Formula, Symmetry, Case, Method, Remark, Static relative permittivity
ordered Ga0.5Al0.5P, No. 12, at p = 0.5 GPa, PBEsol, doubtful, 13.1
Ca2RuF8, No. 12, -, r2SCAN and HSE06, -, 6.5